crystal; space group; functional; result
C8H6N2O2S4; P-1; HSE06+D3(BJ); "cell volume (22 atoms) 271.4 Å³; volume per atom 12.33 Å³"
Hf2Mg3O9Zr; P4/mmm; SevenNet-0 (machine-learned potential); cell volume (15 atoms) 205.5 Å³